NiAu3Zn6 (P21/m) by DFT (r2SCAN) -> ⟨q_Bader⟩(Ni) -0.18 e, ⟨q_Bader⟩(Au) -0.72 e, ⟨q_Bader⟩(Zn) 0.39 e
CsHgGa2I8 (P-3) by r2SCAN+rVV10 -> splitting between the top valence band and the next same-spin band 1.30 eV